According to optB86b-vdW, HgLiPS₄ (I4̄) has a cell volume (14 atoms) of 324.1 Å³.
At the MACE-MPA-0 (machine-learned potential) level, TaCr2 (P63/mmc) shows a cell volume (Z = 4) of 167.4 Å³ and a volume per atom of 13.95 Å³.
According to HSE03, Ga₃AgFe₂ (P4/mmm) (remark: doubtful: it relaxed to a cell whose proportions differ from the given one's by over 8%) has a cell volume of 90.25 Å³ and a number of formula units Z of 1.
At the MACE-MPA-0 (machine-learned potential) level, ordered Ge₀.₁₂₅Si₀.₈₇₅ (Amm2) shows a cell volume (16 atoms) of 332.2 Å³ and a volume per atom of 20.76 Å³.
According to DFT (r2SCAN), ZrV₄ (I4/m) has a cell volume of 152.6 Å³ and a number of formula units Z of 2.
According to PET-OMat-S (machine-learned potential), RuPdPt₂Si₄ (Pm) has a cell volume (Z = 1) of 119.0 Å³.
According to MEAM (force field), beta-CoAl has a cell volume of 23.37 Å³ and a number of atoms in the cell of 2.
At the hybrid DFT (HSE06) level, ZnMoPoO6 (P21212) shows a cell volume of 245.0 Å³ and a number of atoms in the cell of 18.